We ran r²SCAN+rVV10 on Ba (space group Im3̄m) and found that its volume of the conventional unit cell is 125.5 Å³ and its number of atoms in the cell is 2.